Crystal, Space group, Functional, Result
monoclinic Cl5 F1 Rb6, #12, r²SCAN+rVV10, hull distance 30 meV/atom; energy of cohesion 3.39 eV per atom; D_calc 3.01 g/cm3
orthorhombic B2 Mo1 Os1(001) slab, #44, PBEsol, surface energy γ 3.04 J/m²
ErScS3, Pnma, r2SCAN, principal component of the electric field gradient at the scandium site -1.59 ×10²¹ V/m²; asymmetry parameter η of the Sc EFG tensor 0.37; Sc NQCC (absolute value) 8.44 MHz; highest Sc NQR frequency 1.78 MHz
tetragonal B2 Mo2 Tc1, #127, "r²SCAN, harmonic", "softest optical mode frequency at the Γ point (r2SCAN, negative for an unstable mode) 150 cm^-1; ω_max(Γ) (r2SCAN, no LO-TO splitting) 607 cm^-1; min. cell-doubling phonon freq. (r2SCAN, imaginary as negative) 79 cm^-1; wavenumber of the largest imaginary mode at the r²SCAN level (written as negative, 0 if absent) 0 cm^-1; max. phonon freq. (r2SCAN) 621 cm^-1; r2SCAN phonon frequency averaged over all modes 322 cm^-1"
TeSe2, R-3m, r²SCAN+rVV10, K_0 30 GPa
Ni2GaGe3, C2221, r2SCAN, ΔE_f -0.18 eV per atom
Cs2NaMoCl6 double perovskite, #225, r²SCAN+U+rVV10, shear modulus 16 GPa; modulus of elasticity in tension 40 GPa
tetragonal Cu2 Ge1 Mg1 Se4, #121, HSE06, theoretical VBM–CBM gap 1.22 eV